First-principles data

formula	symmetry	case	theory	total moment difference (final − initial) [Bohr magnetons]
ordered MgTe0.25Se0.5S0.25	P-4m2, tetragonal	neutral magnesium vacancy, at (0, 0.5, 0.15), Wyckoff 2g, in the Mg-rich regime	r²SCAN+rVV10	0.0
Ti2(SO4)3	P-1	neutral O vacancy, site 2i at 0.12 0.89 0.76, O-rich	r²SCAN+U	0.0